First-principles data

Sr2CaUAs4 in P2/m / r2SCAN+rVV10 / energy above hull (E<sub>hull</sub>) 91 meV/atom / E<sub>coh</sub> 4.26 eV atom⁻¹ / total density of states (TDOS) at E<sub>F</sub> 0.24 per eV per atom / bare Sommerfeld coefficient 4.56 mJ/(mol K²) / volumetric mass density 5.67 g cm⁻³ / formation energy with SOC -1.242 eV atom⁻¹
MnAuSe2 in Ibam / r2SCAN+rVV10 / energy above hull (E<sub>hull</sub>) 79 meV/atom / E<sub>coh</sub> 3.60 eV atom⁻¹ / total density of states (TDOS) at E<sub>F</sub> 0.08 per eV per atom / bare Sommerfeld coefficient 0.76 mJ/(mol K²) / volumetric mass density 7.34 g cm⁻³ / formation energy with SOC -0.430 eV atom⁻¹
Mg<sub>3</sub>ZrRh<sub>4</sub> in No. 123 / r2SCAN / energy above hull (E<sub>hull</sub>) 0.0 meV/atom / E<sub>coh</sub> 4.78 eV atom⁻¹ / total density of states (TDOS) at E<sub>F</sub> 0.36 per eV per atom / bare Sommerfeld coefficient 6.72 mJ/(mol K²) / volumetric mass density 7.75 g cm⁻³
Mn<sub>2</sub>Co<sub>3</sub>Ga in No. 164 / r2SCAN / energy above hull (E<sub>hull</sub>) 25 meV/atom / E<sub>coh</sub> 4.10 eV atom⁻¹ / total density of states (TDOS) at E<sub>F</sub> 0.60 per eV per atom / bare Sommerfeld coefficient 8.46 mJ/(mol K²) / volumetric mass density 8.49 g cm⁻³
Ta<sub>2</sub>Ga in No. 140 / r2SCAN / energy above hull (E<sub>hull</sub>) 0.0 meV/atom / E<sub>coh</sub> 6.56 eV atom⁻¹ / total density of states (TDOS) at E<sub>F</sub> 0.46 per eV per atom / bare Sommerfeld coefficient 3.27 mJ/(mol K²) / volumetric mass density 14.26 g cm⁻³ / formation energy with SOC -0.317 eV atom⁻¹
SrCaCu<sub>4</sub>Al<sub>2</sub> in No. 187 / r2SCAN / energy above hull (E<sub>hull</sub>) 1 meV/atom / E<sub>coh</sub> 3.60 eV atom⁻¹ / total density of states (TDOS) at E<sub>F</sub> 0.40 per eV per atom / bare Sommerfeld coefficient 7.60 mJ/(mol K²) / volumetric mass density 4.48 g cm⁻³
YNi<sub>2</sub>Sn<sub>3</sub> in No. 139 / r2SCAN / energy above hull (E<sub>hull</sub>) 31 meV/atom / E<sub>coh</sub> 4.31 eV atom⁻¹ / total density of states (TDOS) at E<sub>F</sub> 0.47 per eV per atom / bare Sommerfeld coefficient 6.60 mJ/(mol K²) / volumetric mass density 7.58 g cm⁻³ / formation energy with SOC -0.438 eV atom⁻¹
Cu<sub>2</sub>CrTe<sub>3</sub> in No. 12 / r2SCAN / energy above hull (E<sub>hull</sub>) 38 meV/atom / E<sub>coh</sub> 3.24 eV atom⁻¹ / total density of states (TDOS) at E<sub>F</sub> 0.36 per eV per atom / bare Sommerfeld coefficient 5.04 mJ/(mol K²) / volumetric mass density 6.62 g cm⁻³ / formation energy with SOC -0.226 eV atom⁻¹